Calculated properties

Task: estimate the r²SCAN result for VNaF₃ [#62].
Answer: maximum magnetic moment on an individual atom 2.25 μ_B, magnetic polarization J 0.00 T and E(lowest non-FM order) − E(FM) -6 meV per magnetic atom